* Pb3As2O8 [C2, #5]: PBE+U conventional cell volume (26 atoms) 422.2 Å³, volume per atom 16.24 Å³
* V2NbTa3N6 [P-6, #174]: PET-OMat-S (machine-learned potential) conventional cell volume 130.9 Å³, number of formula units Z 1, volume per atom 10.91 Å³
* Sr2ZrPbO6 [R3]: SevenNet-0 (machine-learned potential) conventional cell volume (hexagonal axes) 448.3 Å³, number of formula units Z 3
* AgCsS [P63/mmc, #194]: HSE06 conventional cell volume (6 atoms) 179.5 Å³
* Pa4Li3NaO12 [Im-3, #204]: r²SCAN conventional cell volume (40 atoms) 544.4 Å³
* BaNbNO2 [P4mm]: r²SCAN conventional cell volume 73.16 Å³, number of formula units Z 1
* AuNbZr2N [P4/mmm, #123]: AM05 conventional cell volume (5 atoms) 82.24 Å³
* ZnIrTiY [F-43m, #216]: HSE06 conventional cell volume (Z = 4) 287.6 Å³